First-principles data

double perovskite Cs2InBiBr6 [Fm-3m] by CHGNet 0.3.0+D3(BJ) (machine-learned potential) → volume of the conventional unit cell (40 atoms) 1647 Å³